First-principles data

When As2Ni4Sc (space group P42/mnm) is calculated with DFT (r2SCAN), the percent change of axes for 1 percent of volume (a) is 0.39 and the percent change of axes for 1 percent of volume (c) is 0.23. We ran DFT (r2SCAN) on a neutral missing Mn atom (next to 7 Co and 1 Ni) in Co5Mn6Ni (space group Immm) (24-atom cell) and found that its density of states within about 0.4 eV of the Fermi level is 0.701 states/eV per atom, its spin polarisation near the Fermi level is 14.54 %, its net spin moment of the cell is 55.26 μB and its largest spin moment on one atom is 3.483 μB. When free carriers (electrons) in Cu2LaO2Se2Y (space group P4mm) is calculated with HSE06 + spin-orbit coupling, the Seebeck coefficient at 300 K (doping 1e+18 per cm³) is -344 μV/K, the Seebeck coefficient at 300 K (doping 1e+19 per cm³) is -161 μV/K and the Seebeck coefficient at 300 K (doping 1e+20 per cm³) is -54 μV/K. When Ag2AlSe4Te (space group P1) is calculated with r2SCAN+rVV10, the field gradient Vzz (Al) is 0.55 ×10²¹ V/m², the field gradient's asymmetry (Al) is 0.99, the quadrupole coupling size (Al) is 1.96 MHz, the highest NQR line (Al) is 0.519 MHz, the field gradient Vzz (Te) is -68.5 ×10²¹ V/m² and the field gradient's asymmetry (Te) is 0.19.